Simulation summary

Q: What does r²SCAN give for cubic PbNiK2N6O12 (Fm-3)?
A: The a-axis lattice constant is 10.53 Å.
As measured, it has a = 10.57 Å (J2_1 or related cubic structure).

Q: What does r²SCAN give for BaNbNiAs2 (I-4m2)?
A: The a-axis lattice constant is 4.029 Å and the cell parameter along the c axis is 13.70 Å.

Task: estimate the r²SCAN+rVV10 result for trigonal ordered ZrSe1.6Te0.4 (P3m1) (-2% (0001) biaxial strain).
Answer: a-axis lattice constant 3.750 Å, cell parameter along the c axis 31.95 Å, volumetric mass density 5.731 g/cm3, avg. NN distance r_NN 2.706 Å, shortest center-to-vertex distance in the Se coordination polyhedron 2.657 Å and longest Se bond length in the first coordination shell 2.688 Å

Task: estimate the r²SCAN result for triclinic Pb5Sn3O12 (P1) (-0.5% (001) biaxial strain).
Answer: a-axis lattice constant 5.517 Å, cell length b 7.494 Å, cell parameter along the c axis 7.775 Å, volumetric mass density 8.889 g/cm3, avg. NN distance r_NN 2.118 Å and shortest center-to-vertex distance in the O coordination polyhedron 2.006 Å